Within r²SCAN+U, monoclinic FePaOsO6 (C2/c, no. 15) is found to have a cell volume of 448.2 Å³ and a number of atoms in the cell of 36.

rhombohedral Hf4C3N (R-3m, no. 166) was studied in DFT (PBE), where its cell volume (hexagonal axes, Z = 3) equals 292.0 Å³.

Within CHGNet 0.3.0 (machine-learned potential), hexagonal ordered Ru2Ge0.5Si0.5 (P-6m2, no. 187) is found to have a conventional cell volume of 82.41 Å³, a number of atoms in the cell of 6 and a volume per atom of 13.73 Å³.

Within r²SCAN+rVV10, monoclinic C14H16O2 (P21, no. 4) is found to have a unit cell volume of 517.1 Å³ and a number of formula units Z of 2.

TiCr2Mn (F-43m) was studied in LAK, where its unit cell volume (Z = 4) equals 201.2 Å³.

Within PET-OMat-S (machine-learned potential), chalcopyrite silver gallium telluride is found to have a unit cell volume (16 atoms) of 507.6 Å³.

orthorhombic NbMoPt2 (Pmm2, no. 25) was studied in DFT (PBEsol), where its volume of the conventional unit cell equals 61.38 Å³, its number of formula units Z equals 1 and its volume per atom equals 15.34 Å³.

Within PET-OMat-S+D3(BJ) (machine-learned potential), monoclinic C6Cl2N2S4 (P21/c, no. 14) is found to have a conventional cell volume (Z = 2) of 463.3 Å³.

orthorhombic TaNb2Mn (Immm, no. 71) was studied in r²SCAN+rVV10, where its volume of the unit cell (8 atoms) equals 127.9 Å³.

rhombohedral TlAsS2 (R-3, no. 148) was studied in r²SCAN+rVV10, where its unit cell volume (hexagonal axes, Z = 18) equals 1941 Å³.

Within r2SCAN meta-GGA, perovskite LiNiH3 is found to have a cell volume V of 33.15 Å³ and a number of formula units Z of 1.

Within r²SCAN+rVV10, CsZrTe2 (R-3m) is found to have a volume of the unit cell (hexagonal axes) of 410.8 Å³ and a number of atoms in the cell of 12.

SnReS4 (P-6m2) was studied in PBE+D3(BJ), where its conventional cell volume (Z = 1) equals 117.7 Å³ and its volume per atom equals 19.62 Å³.

Within PET-MAD-S 1.6 (machine-learned potential), rhombohedral TaW (R3, no. 146) is found to have a cell volume V (hexagonal axes) of 412.3 Å³ and a number of atoms in the cell of 24.

zircon-type holmium chromate was studied in r²SCAN+rVV10, where its volume of the unit cell (Z = 4) equals 308.6 Å³.

tetragonal Fe4CoPt2Ni (P4mm, no. 99) was studied in r2SCAN meta-GGA, where its volume of the unit cell equals 101.7 Å³ and its number of formula units Z equals 1.

Within rVV10, orthorhombic V2SnWS8 (Pmm2, no. 25) is found to have a cell volume V of 234.0 Å³, a number of atoms in the cell of 12 and a volume per atom of 19.50 Å³.

Within DFT (PBE), trigonal CoNiAs2 (P-3m1, no. 164) is found to have a volume of the conventional unit cell (Z = 1) of 56.54 Å³.

Within r2SCAN meta-GGA, fcc cobalt is found to have a unit cell volume (4 atoms) of 43.38 Å³.

Within r²SCAN+D3(BJ), triclinic C10H12N2 (P-1, no. 2) (remark: doubtful: two programs disagree under rVV10) is found to have a unit cell volume (48 atoms) of 410.0 Å³.

orthorhombic BaTaNbO6 (Pmc21, no. 26) was studied in DFT (PBEsol), where its unit cell volume equals 246.2 Å³, its number of formula units Z equals 2 and its volume per atom equals 13.68 Å³.

Within r2SCAN meta-GGA, tetragonal HgAl2S4 (I-4, no. 82) is found to have a unit-cell volume (Z = 2) of 320.2 Å³.

Within PET-OMAD-S (machine-learned potential), NaLi2N9 (C2/m) is found to have a cell volume V (24 atoms) of 287.5 Å³.

Within PET-OMAD-S (machine-learned potential), ZnSiSb2 (R3m) is found to have a unit cell volume (hexagonal axes, 12 atoms) of 327.0 Å³.

Within r²SCAN+rVV10, Ge3Te2Se (P-3m1) is found to have a cell volume V (6 atoms) of 148.3 Å³ and a volume per atom of 24.71 Å³.

Zr4B4BiS (P-6m2) was studied in DFT (PBEsol), where its unit cell volume (Z = 1) equals 140.4 Å³.

Within r2SCAN meta-GGA, tetragonal MgCd2HgTe4 (I-42m, no. 121) is found to have a unit cell volume (16 atoms) of 558.8 Å³.

Within DFT (PBEsol), orthorhombic Rb3AuBr2 (Immm, no. 71) is found to have a cell volume V (Z = 2) of 484.5 Å³.

hexagonal Nd3AgSiS7 (P63, no. 173) was studied in r2SCAN meta-GGA, where its unit cell volume (Z = 2) equals 531.8 Å³ and its volume per atom equals 22.16 Å³.

Within r2SCAN meta-GGA, ZrNi4 (C2/m) is found to have a unit cell volume (Z = 6) of 376.2 Å³ and a volume per atom of 12.54 Å³.

Within SCAN, 1T-titanium(IV) sulfide (P-3m1, no. 164) is found to have a unit-cell volume of 59.10 Å³, a number of formula units Z of 1 and a volume per atom of 19.70 Å³.

fcc argon (Fm-3m, no. 225) was studied in HSE06+D3 (remark: doubtful: two programs disagree under rVV10), where its cell volume (4 atoms) equals 170.3 Å³.